Calculated properties

Crystal & Space group & System & Theory & Remark & Formation energy [eV/atom] \\
\hline
C4 Cr1 V3 & P4/mmm, tetragonal & - & r2SCAN & - & -0.38 \\
RaEuSi4N7 & P63mc & - & r2SCAN & - & -1.27 \\
Al3 Ce1 Ni2 & P6/mmm, hexagonal & - & r2SCAN & - & -0.61 \\
Y$_{0.5}$Ge$_{0.5}$Te & Fm-3m, cubic & random substitutional alloy & r²SCAN+rVV10 & The cell didn't keep the structure that is given, since its atoms moved up to 1.8 Å from their sites, so its values are those of a distorted form & -0.84 \\
Ag1 Cu1 In2 S4 & I-42m, tetragonal & - & HSE06 & - & -0.59 \\
Ag8 Cu1 & C2/m, monoclinic & - & r2SCAN & - & 0.04 \\
Cs1 P3 Zn4 & P4/mmm, tetragonal & - & PBEsol+D3(BJ) & - & -0.28 \\
In1 Ir1 Mg1 & Pmmm, orthorhombic & - & r2SCAN & - & -0.39 \\
Br7 Pb3 Tl1 & C2/m, monoclinic & - & r²SCAN+rVV10 & - & -0.99 \\
Cr1 Hf3 Ni12 & P4/mmm, tetragonal & - & r2SCAN & - & -0.34 \\
Co1 Fe1 O6 Sb1 & P-31c, trigonal & - & r²SCAN+U & - & -1.35 \\
La2 Ni1 S6 Zn1 & P2$_1$/c, monoclinic & - & r²SCAN+rVV10 & - & -1.52 \\